Computed values

Within a learned potential, harmonic, on a structure that the potential relaxed and DFT didn't, tetragonal SrMg5Sn3 (P4/mmm) (element: Sr) is found to have an ω_upper/ω_lower of the lowest phonon gap (MLIP, 1 if none) of 1, a ZPE (MLIP) of 26.0 meV per atom, a vibrational contribution to the entropy at T = 298 K (ML potential) of 351.9 J/(mol K), a strontium phonon band centre from a machine-learned interatomic potential of 74 cm⁻¹ and a one-dimensional root-mean-square displacement of strontium at 298 K (MLIP) of 0.138 Å.
Within PBEsol, quasi-harmonic to first order, at constant pressure, rhombohedral EuNbN2 (R-3m) is found to have a C_p at room temperature (PBEsol) of 84.4 J/(mol K).